Compound  Symmetry  Functional  Result
Sc3Hf2TaPt6  #65  DFT-PBEsol  conventional cell volume 416.7 Å³; number of atoms in the cell 24
ScGeBO5  #194  DFT-r2SCAN  conventional cell volume (16 atoms) 173.9 Å³
diamond cubic Si  Fd-3m  optB86b-vdW  conventional cell volume 162.4 Å³; number of atoms in the cell 8
HoErWB6  #55  r2SCAN+rVV10  conventional cell volume 384.1 Å³; number of atoms in the cell 36